r2SCAN+U predicts that NbVMoO6 [C2/c] has an effective mass of holes in a direction inclined at 5° to [10−1] of 2.1 m_e, a valence-band hole effective mass at an angle of 25° to the reciprocal axis a* of 3.2 m_e and a hole effective mass along the b axis of 4.4 m_e. r2SCAN gives AgS2Y [Pnma] an a-axis hole mass m_h,a of 0.53 m_e, a hole effective mass along the b axis of 0.73 m_e and a hole mass parallel to the c-axis of 1.9 m_e. r2SCAN predicts that K2O12TiW3 [R-3m] has an effective hole mass parallel to the ab plane of 2.9 m_e and a hole mass parallel to the c-axis of 1.5 m_e. r2SCAN predicts that EuO6SbSn [P312] has an effective hole mass parallel to the ab plane of 5.3 m_e and a hole mass parallel to the c-axis of 4.6 m_e. r2SCAN predicts that ordered PbHf0.5Ti0.5O3 [I4mm] has an effective hole mass parallel to the ab plane of 0.47 m_e and a hole mass parallel to the c-axis of 1.1 m_e. r2SCAN+rVV10 predicts that Cs3CePm3S8 [R-3m] has an effective hole mass parallel to the ab plane of 1.1 m_e and a hole mass parallel to the c-axis of 1.7 m_e. r2SCAN+rVV10 gives CdH10C8O12 [P-1] an effective mass of holes in a direction inclined at 25° to [1−10] of 1.1 m_e and a m_h* (8° from c) of 2.0 m_e.